First-principles data

crystal  symmetry  method  distance to the convex hull [meV/atom]  energy of cohesion [eV/atom]  DOS at the Fermi level [per eV per atom]  bare electronic specific heat coefficient γ [mJ/(mol K²)]  crystallographic density Dx [g/cm^3]  formation energy with SOC [eV/atom]
EuTa2N4  Cmcm  r²SCAN  0.0  6.73  0.47  7.77  11.16  -1.409